At the r2SCAN level, intermetallic CaInAuAl in Cmc21, No. 36 shows a unit-cell volume of 346.8 Å³ and a number of atoms in the cell of 16.
According to r2SCAN, MgTiTa2N4 in P-3m1 has a cell volume of 80.96 Å³ and a number of atoms in the cell of 8.
At the r2SCAN level, half-Heusler ScAuSn in F-43m shows a volume of the conventional unit cell (12 atoms) of 280.3 Å³.
At the PET-OMat-S (machine-learned potential) level, manganese nickel phosphide (MnNiP) in P-62m, No. 189 shows a cell volume V (9 atoms) of 101.9 Å³ and a volume per atom of 11.32 Å³.